* Ca1 F6 Lu1 Rb1 [P$\bar{6}$]: PET-MAD-S 1.6 (machine-learned potential) volume of the conventional unit cell 121.3 Å³, number of formula units Z 1
* Cl6 Fr3 Np1 [C2/m]: r2SCAN+rVV10 volume of the conventional unit cell (Z = 2) 790.0 Å³
* Ca2 Pd2 Zn1 [C2/m]: hybrid DFT (HSE06) unit cell volume (Z = 2) 217.6 Å³, volume per atom 21.76 Å³
* Ga3 Ge2 Ru1 Y3 [P$\bar{6}$2m]: DFT (PBEsol) cell volume (Z = 1) 172.3 Å³